Within DFT-r2SCAN, ScIrB4 in Pbam, no. 55 (remark: metallic, and in good metals electrons carry most of the heat) is found to have a ratio of bulk modulus to shear modulus of 1.74, a longitudinal acoustic velocity of 7.35 km/s, a transverse speed of sound of 4.19 km/s, an average elastic wave velocity vm of 4.66 km/s, a Debye temperature (ΘD) of 653 K and a minimum lattice thermal conductivity κ_min of 1.9 W/m-K.